First-principles data

Calculations on tetragonal BaYTe2F (#123) with r2SCAN+rVV10 yield a mean Bader basin volume (Ba) of 30.3 Å³, a mean Bader basin volume (Y) of 14.6 Å³, a mean Bader basin volume (Te) of 47.9 Å³ and a mean Bader basin volume (F) of 16.6 Å³. Calculations on Cs$_{3}$CaV$_{2}$O$_{8}$ (C2/m, monoclinic) with DFT-r2SCAN yield a mean Bader basin volume (Cs) of 34.1 Å³, a mean Bader basin volume (Ca) of 12.1 Å³, a mean Bader basin volume (V) of 7.4 Å³ and a mean Bader basin volume (O) of 17.9 Å³. With r2SCAN+rVV10, we obtain for SrLaAgTeSe$_{2}$ (Cmcm, orthorhombic) a mean Bader basin volume (Ag) of 21.6 Å³, a mean Bader basin volume (Sr) of 20.7 Å³, a mean Bader basin volume (La) of 22.1 Å³, a mean Bader basin volume (Te) of 40.7 Å³ and a mean Bader basin volume (Se) of 37.0 Å³. Calculations on C6H10INO2 (P-1) with r2SCAN+rVV10 yield a mean Bader basin volume (C) of 7.4 Å³, a mean Bader basin volume (H) of 5.9 Å³, a mean Bader basin volume (O) of 15.7 Å³, a mean Bader basin volume (N) of 13.9 Å³ and a mean Bader basin volume (I) of 44.5 Å³. With DFT-r2SCAN, we obtain for YSc$_{2}$MgC (P4/mmm, tetragonal) a mean Bader basin volume (Y) of 19.3 Å³, a mean Bader basin volume (Sc) of 14.7 Å³, a mean Bader basin volume (Mg) of 36.9 Å³ and a mean Bader basin volume (C) of 20.8 Å³. With DFT-r2SCAN, we obtain for Ta$_{2}$NbC$_{3}$ (Immm, orthorhombic) a mean Bader basin volume (Ta) of 10.7 Å³, a mean Bader basin volume (Nb) of 10.8 Å³ and a mean Bader basin volume (C) of 11.6 Å³. With r2SCAN+rVV10, we obtain for Ta$_{3}$WSe$_{2}$S$_{6}$ (Imm2, orthorhombic) a mean Bader basin volume (Ta) of 12.8 Å³, a mean Bader basin volume (W) of 13.6 Å³, a mean Bader basin volume (Se) of 25.0 Å³ and a mean Bader basin volume (S) of 22.6 Å³. Calculations on Ni5Cr(PO4)6 (R3) with r2SCAN+U yield a mean Bader basin volume (Ni) of 8.8 Å³, a mean Bader basin volume (Cr) of 6.6 Å³, a mean Bader basin volume (P) of 2.8 Å³ and a mean Bader basin volume (O) of 14.5 Å³. With DFT-r2SCAN, we obtain for Cd$_{4}$B$_{6}$O$_{13}$ (I$\bar{4}$3m, cubic) a mean Bader basin volume (Cd) of 16.1 Å³, a mean Bader basin volume (B) of 1.2 Å³ and a mean Bader basin volume (O) of 12.8 Å³. With DFT-r2SCAN, we obtain for CaBi(BO$_{3}$)$_{2}$ (R$\bar{3}$, rhombohedral) a mean Bader basin volume (Ca) of 11.9 Å³, a mean Bader basin volume (Bi) of 15.4 Å³, a mean Bader basin volume (B) of 1.6 Å³ and a mean Bader basin volume (O) of 15.2 Å³. With r2SCAN+rVV10, we obtain for Hg3SiSe2F6 (P-3m1) a mean Bader basin volume (Hg) of 25.6 Å³, a mean Bader basin volume (Si) of 2.3 Å³, a mean Bader basin volume (Se) of 25.4 Å³ and a mean Bader basin volume (F) of 13.5 Å³. With DFT-r2SCAN, we obtain for YCoZn (C2/m, monoclinic) a mean Bader basin volume (Y) of 15.9 Å³, a mean Bader basin volume (Co) of 19.2 Å³ and a mean Bader basin volume (Zn) of 18.9 Å³.